Calculated properties

Formula; Symmetry; System; Method; Remark; Result
triclinic C₁₃H₂₀N₂O (prilocaine); P-1; fluorine at the oxygen position (FO); r2SCAN+rVV10 with HSE06 band edges; -; "unpaired-spin count for q = +1 0.00; unpaired-spin count for q = 0 1; unpaired-spin count for q = -1 0.00"
tetragonal CuAu₅; P4/mmm; -; MACE-MPA-0 (machine-learned potential); -; volume 17 Å3/atom
KPt2Se3; R-3m; -; DFT (r2SCAN); doubtful; static dielectric constant κ 11
vacancy-ordered double perovskite rubidium hexaiodopalladate; -; -; r2SCAN+rVV10; -; bulk modulus 17 GPa
Ag3PS4; P-43n; -; DFT (r2SCAN); has imaginary modes; "most negative phonon frequency -9 cm^-1; frequency of the highest phonon mode 526 cm^-1"
tetragonal Pd₅Fe₄V; P4/mmm; -; DFT (r2SCAN); -; resistivity–mean free path product along the worst axis 28.3 ×10⁻¹⁶ Ω m²
Y4AuSe2S; P2/m; -; DFT (r2SCAN); metallic, and in good metals electrons carry most of the heat; "Pugh's ratio B/G 1.98; longitudinal wave speed cL 4.45 km s⁻¹; transverse sound velocity 2.45 km s⁻¹; mean acoustic wave velocity 2.73 km s⁻¹; Debye temperature (ΘD) 281 K; minimum lattice thermal conductivity κ_min 0.63 W/(m·K)"
tetragonal Bi₂Ni₂HfMg; I-42d; -; r2SCAN + SOC; The undoped crystal's own electrons and holes change the coefficient by 10 μV/K or more up to 10¹⁸ per cm³ at 300 K, up to 10¹⁹ at 600 K and up to 10²⁰ at 900 K, and the second set's often at heavier doping and lower temperature too. Those values hang on the gap, and on giving electrons and holes the same relaxation time. HSE06 gives these bands a gap of 0.26 eV; "intrinsic a-axis conductivity normalised by the relaxation time τ at 300 K 0.041 ×10¹⁸ per Ω m s; intrinsic a-axis conductivity normalised by the relaxation time τ at 600 K 0.90 ×10¹⁸ per Ω m s; intrinsic a-axis conductivity normalised by the relaxation time τ at 900 K 3.3 ×10¹⁸ per Ω m s; intrinsic σ/τ along c at 300 K 0.062 ×10¹⁸ per Ω m s; intrinsic σ/τ along c at 600 K 1.0 ×10¹⁸ per Ω m s; intrinsic σ/τ along c at 900 K 3.3 ×10¹⁸ per Ω m s"